Simulation summary

NpCm$_{2}$N$_{4}$ (Pbam, orthorhombic)
functional: r2SCAN shifted to the HSE06 gap
a-axis refractive index at 589 nm: 3.51
real part of the refractive index for E ∥ b at 589 nm: 3.44
refractive index at 589 nm for light polarized along c: 3.46

C18H12CuN2O2 (P21/c)
functional: r2SCAN+rVV10 shifted to the HSE06 gap
refractive index n for 589 nm light polarised nearly normal to the b–c plane: 1.98
real part of the refractive index for E ∥ b at 589 nm: 2.09
principal index of refraction at λ = 589 nm with vibration direction 7° from c: 2.36